Simulation summary

Formula  Symmetry  Theory  Result
Nb14IrGa  Cmmm  DFT-r2SCAN  electrons per atom (filled shells, Ga 4p) 2.4; band centre from the Fermi level (filled shells, Ga 4p) -2.89 eV
La2FeAuC  P4/mmm  DFT-r2SCAN  electrons per atom (filled shells, Au 5d) 9.6; band centre from the Fermi level (filled shells, Au 5d) -4.85 eV; electrons per atom (filled shells, C 2p) 3.4; band centre from the Fermi level (filled shells, C 2p) -2.65 eV
In2Ta3Se6  P-6m2  r2SCAN+rVV10  electrons per atom (filled shells, In 5s) 1.6; band centre from the Fermi level (filled shells, In 5s) -4.18 eV; electrons per atom (filled shells, In 5p) 1.3; electrons per atom (filled shells, Ta 5d) 4.0; band centre from the Fermi level (filled shells, Ta 5d) -2.84 eV; electrons per atom (filled shells, Se 4p) 4.4
Ba2Ti6O11N2  C2/m  DFT-r2SCAN  electrons per atom (filled shells, Ba 5p) 5.9; band centre from the valence band top (filled shells, Ba 5p) -11.37 eV; electrons per atom (filled shells, Ti 3d) 2.0; band centre from the valence band top (filled shells, Ti 3d) -3.75 eV; electrons per atom (filled shells, O 2p) 5.0; band centre from the valence band top (filled shells, O 2p) -3.25 eV
anti-Th3P4-type Gd4Sb3  -  r2SCAN+rVV10  electrons per atom (filled shells, Sb 5p) 3.7; band centre from the Fermi level (filled shells, Sb 5p) -2.89 eV
TiCuGe  Pnma  DFT-r2SCAN  electrons per atom (filled shells, Ge 4p) 3.5; band centre from the Fermi level (filled shells, Ge 4p) -3.67 eV
Sr2AuZn4Sn3  P-4m2  DFT-r2SCAN  electrons per atom (filled shells, Au 5d) 9.8; band centre from the Fermi level (filled shells, Au 5d) -4.60 eV; electrons per atom (filled shells, Zn 3d) 10; band centre from the Fermi level (filled shells, Zn 3d) -7.68 eV; electrons per atom (filled shells, Sn 5s) 1.7; band centre from the Fermi level (filled shells, Sn 5s) -7.69 eV
NiIr2Zn  Cm  DFT-r2SCAN  electrons per atom (filled shells, Ni 3d) 8.9; band centre from the Fermi level (filled shells, Ni 3d) -1.77 eV; electrons per atom (filled shells, Ir 5d) 8.1; band centre from the Fermi level (filled shells, Ir 5d) -3.55 eV; electrons per atom (filled shells, Zn 3d) 10; band centre from the Fermi level (filled shells, Zn 3d) -7.40 eV
NaCd4P3  R-3m  DFT-r2SCAN  electrons per atom (filled shells, Cd 4d) 10; band centre from the valence band top (filled shells, Cd 4d) -8.90 eV; electrons per atom (filled shells, P 3p) 4.7; band centre from the valence band top (filled shells, P 3p) -2.45 eV
Y2Ti2Co15  R-3m  DFT-r2SCAN  electrons per atom (filled shells, Y 4d) 2.4; band centre from the Fermi level (filled shells, Y 4d) -2.66 eV; electrons per atom (filled shells, Ti 3d) 3.0; band centre from the Fermi level (filled shells, Ti 3d) -2.43 eV; electrons per atom (filled shells, Co 3d) 7.8; band centre from the Fermi level (filled shells, Co 3d) -2.72 eV
C12H22Er2O23  P1  r2SCAN+rVV10  electrons per atom (filled shells, O 2p) 4.8; band centre from the valence band top (filled shells, O 2p) -3.25 eV
La2GeO4(CO3)  P-1  DFT-r2SCAN  electrons per atom (filled shells, Ge 4p) 1.0; band centre from the valence band top (filled shells, Ge 4p) -3.81 eV; electrons per atom (filled shells, C 2p) 1.4; band centre from the valence band top (filled shells, C 2p) -5.90 eV; electrons per atom (filled shells, O 2p) 4.8; band centre from the valence band top (filled shells, O 2p) -2.45 eV
Ba2AuZn3Al4  P-4m2  DFT-r2SCAN  electrons per atom (filled shells, Ba 5p) 6.0; band centre from the Fermi level (filled shells, Ba 5p) -13.26 eV; electrons per atom (filled shells, Au 5d) 9.6; band centre from the Fermi level (filled shells, Au 5d) -5.15 eV; electrons per atom (filled shells, Zn 3d) 10; band centre from the Fermi level (filled shells, Zn 3d) -7.34 eV
RbTl2TaI8  P2/m  r2SCAN+rVV10  electrons per atom (filled shells, I 5p) 5.2; band centre from the valence band top (filled shells, I 5p) -2.17 eV
Cu3Sb2  Ibam  DFT-r2SCAN  electrons per atom (filled shells, Cu 3d) 9.7; band centre from the Fermi level (filled shells, Cu 3d) -3.29 eV; electrons per atom (filled shells, Sb 5s) 1.8; band centre from the Fermi level (filled shells, Sb 5s) -9.40 eV; electrons per atom (filled shells, Sb 5p) 3.7; band centre from the Fermi level (filled shells, Sb 5p) -3.39 eV
InSn2Se4  I-42d  r2SCAN+rVV10  electrons per atom (filled shells, In 5s) 1.0; band centre from the Fermi level (filled shells, In 5s) -6.47 eV; electrons per atom (filled shells, In 5p) 1.5; electrons per atom (filled shells, Sn 5s) 1.7; band centre from the Fermi level (filled shells, Sn 5s) -6.17 eV; electrons per atom (filled shells, Sn 5p) 1.8